DFT-r2SCAN run on θ-dinickel silicide (P6₃/mmc), (101̄0) slab, terminated by NiSi over 2 Ni finished: out-of-plane displacement of outer nickel atoms (positive away from the slab centre) = -0.01 Å, out-of-plane displacement of outer silicon atoms (positive away from the slab centre) = -0.05 Å
DFT-r2SCAN run on orthorhombic dicobalt phosphide, (1 0 0) slab, terminated by Co over Co, P, P, Co, Co and Co finished: out-of-plane displacement of outer cobalt atoms (positive away from the slab centre) = -0.33 Å
DFT-r2SCAN run on orthorhombic yttrium nickel silicide YNi₂Si (Pnma), (0 1 0) slab, terminated by Ni over YSi finished: out-of-plane displacement of outer nickel atoms (positive away from the slab centre) = -0.21 Å
r²SCAN+rVV10 run on elpasolite cesium sodium yttrium chloride, (1 1 1) slab, terminated by a half layer of Na over CsCl₃ finished: out-of-plane displacement of outer sodium atoms (positive away from the slab centre) = -0.22 Å
DFT-r2SCAN run on orthorhombic gold tin iridium sulfide AuSnIrS₃ (Cmcm), (0 1 1) slab, terminated by S over S and SnS finished: out-of-plane displacement of outer sulfur atoms (positive away from the slab centre) = -0.05 Å
DFT-r2SCAN run on orthorhombic copper indium oxide Cu₂In₂O₅ (Pna2₁), (1 1 0) slab, terminated by O over Cu, InO (out of In₂O) and InO₃ finished: out-of-plane displacement of outer oxygen atoms (positive away from the slab centre) = -0.11 Å
r²SCAN+U run on brownmillerite Ca₂MnFeO₅, (0 0 1) slab, terminated by 2 O over O finished: out-of-plane displacement of outer oxygen atoms (positive away from the slab centre) = -0.21 Å
DFT-r2SCAN run on K4SnO4 (P-1), (-113) surface, ending in O over K finished: out-of-plane displacement of outer oxygen atoms (positive away from the slab centre) = -0.38 Å
r²SCAN+U run on orthorhombic calcium vanadium oxide Ca₂VO₄ (Pbam), (2 0 1) slab, terminated by Ca over O finished: out-of-plane displacement of outer calcium atoms (positive away from the slab centre) = -0.08 Å
DFT-r2SCAN run on monoclinic Ca-Mg-Rh compound Ca₄MgRh (C2/c), (0 0 1) slab, terminated by Ca over Ca and MgRh finished: out-of-plane displacement of outer calcium atoms (positive away from the slab centre) = 0.12 Å
DFT-r2SCAN run on B19 WIr (Pmma), (001) surface, ending in Ir over W finished: out-of-plane displacement of outer iridium atoms (positive away from the slab centre) = -0.08 Å
r²SCAN+U run on CoTiWO6 (P-31c), (2-1-14) surface, ending in half a plane of O over O, half a plane of O and CoTiW finished: out-of-plane displacement of outer oxygen atoms (positive away from the slab centre) = 0.52 Å
DFT-r2SCAN run on full-Heusler Ni₂MnAl, (1 1 1) slab, terminated by a half layer of Mn over Ni finished: out-of-plane displacement of outer manganese atoms (positive away from the slab centre) = -0.06 Å
DFT-r2SCAN run on NiAs-type nickel(II) telluride, (0001) slab, terminated by a half layer of Te over Ni finished: out-of-plane displacement of outer tellurium atoms (positive away from the slab centre) = -0.07 Å
DFT-r2SCAN run on orthorhombic gadolinium ruthenium oxide Gd₃RuO₇ (Cmcm), (0 0 1) slab, terminated by a half layer of O over a half layer of GdRu, a half layer of O and Gd₂O₃ finished: out-of-plane displacement of outer oxygen atoms (positive away from the slab centre) = -0.12 Å
DFT-r2SCAN run on A15 Mo₃Ga (Pm3̄n), (2 1 1) slab, terminated by Mo over MoGa finished: out-of-plane displacement of outer molybdenum atoms (positive away from the slab centre) = -0.25 Å
DFT-r2SCAN run on tetragonal scandium cobalt silicide ScCo₂Si₂ (I4/mmm), (1 0 1) slab, terminated by a half layer of Sc over Co finished: out-of-plane displacement of outer scandium atoms (positive away from the slab centre) = -0.32 Å
DFT-r2SCAN run on chalcocyanite (copper(II) sulfate), (1 1 0) slab, terminated by O over 2 O finished: out-of-plane displacement of outer oxygen atoms (positive away from the slab centre) = 0.03 Å
r²SCAN+rVV10 run on CuAu-I InAlAs₂, (0 0 1) slab, terminated by a half layer of In over As finished: out-of-plane displacement of outer indium atoms (positive away from the slab centre) = -1.18 Å
r²SCAN+rVV10 run on La6Ir2TeSe3 (C2/m), (11-2) surface, ending in La6Ir2TeSe3 over La6Ir2TeSe3 finished: out-of-plane displacement of outer iridium atoms (positive away from the slab centre) = -0.13 Å, out-of-plane displacement of outer tellurium atoms (positive away from the slab centre) = 0.36 Å
DFT-r2SCAN run on orthorhombic Ca-Mg-Pd compound Ca₃MgPd₃ (Cmcm), (1 0 0) slab, terminated by Ca₃MgPd₃ over Ca₃MgPd₃ finished: out-of-plane displacement of outer magnesium atoms (positive away from the slab centre) = 0.03 Å, out-of-plane displacement of outer palladium atoms (positive away from the slab centre) = -0.16 Å
DFT-r2SCAN run on tetragonal lanthanum vanadate (I4₁/amd), (1 0 0) slab, terminated by O over LaVO₂ finished: out-of-plane displacement of outer oxygen atoms (positive away from the slab centre) = -0.08 Å
DFT-r2SCAN run on C15b LaMgNi₄, (1 0 0) slab, terminated by a half layer of Mg over 2 Ni finished: out-of-plane displacement of outer magnesium atoms (positive away from the slab centre) = -0.23 Å
DFT-r2SCAN run on orthorhombic lanthanum silver arsenide LaAgAs₂ (Pbcm), (1 0 0) slab, terminated by LaAs over Ag finished: out-of-plane displacement of outer lanthanum atoms (positive away from the slab centre) = -0.34 Å, out-of-plane displacement of outer arsenic atoms (positive away from the slab centre) = -0.16 Å
DFT-r2SCAN run on cubic rubidium fluorosilicate (Rb₂SiF₆) (Fm3̄m), (3 3 1) slab, terminated by 2 F over Rb finished: out-of-plane displacement of outer fluorine atoms (positive away from the slab centre) = -0.11 Å
r²SCAN+rVV10 run on orthorhombic scandium(III) telluride (Sc₂Te₃) (Fddd), (1 0 3) slab, terminated by Sc₂Te₃ over Sc₂Te₃ finished: out-of-plane displacement of outer scandium atoms (positive away from the slab centre) = -0.19 Å
DFT-r2SCAN run on BaYF5 (C2/c), (001) surface, ending in F over F and BaYF finished: out-of-plane displacement of outer fluorine atoms (positive away from the slab centre) = -0.20 Å
DFT-r2SCAN run on tetragonal ruthenium aluminum boride Ru₄Al₃B₂ (P4/mmm), (2 1 0) slab, terminated by a half layer of Ru₂Al over B finished: out-of-plane displacement of outer ruthenium atoms (positive away from the slab centre) = -0.42 Å, out-of-plane displacement of outer aluminum atoms (positive away from the slab centre) = 0.01 Å
DFT-r2SCAN run on ZnMo2O7 (P21), (101) surface, ending in O over O and Mo finished: out-of-plane displacement of outer oxygen atoms (positive away from the slab centre) = -0.13 Å
DFT-r2SCAN run on orthorhombic dicobalt boride (Co₂B) (Pnma), (0 0 1) slab, terminated by Co over B finished: out-of-plane displacement of outer cobalt atoms (positive away from the slab centre) = -0.15 Å
DFT-r2SCAN run on monoclinic yttrium bismuth oxide YBiO₄ (C2/c), (0 1 0) slab, terminated by 2 O over Y finished: out-of-plane displacement of outer oxygen atoms (positive away from the slab centre) = -0.03 Å
DFT-r2SCAN run on orthorhombic calcium platinum antimonide CaPtSb (Pnma), (1 0 1) slab, terminated by Ca over CaPtSb finished: out-of-plane displacement of outer calcium atoms (positive away from the slab centre) = -0.16 Å